Calculated properties

Crystal; Space group; Theory; Result
LiAg3O4; Cmmm; r²SCAN; unit cell volume (16 atoms) 211.4 Å³
CaLaMnNbO6; Pc; r2SCAN+U; "volume of the unit cell 256.4 Å³; number of atoms in the cell 20"